compound, space group, system, method, result
Sr2MgAg3, Cm, -, DFT (r2SCAN), reflectivity (450 nm) 66 %; reflectivity (550 nm) 72 %; reflectivity (633 nm) 70 %; reflectivity (650 nm) 69 %
SrCo2Ga5(100), No. 71, t_film = 7.9 Å, DFT (r2SCAN), electronic density of states near the Fermi level (within about 0.2 eV) 0.713 states/eV per atom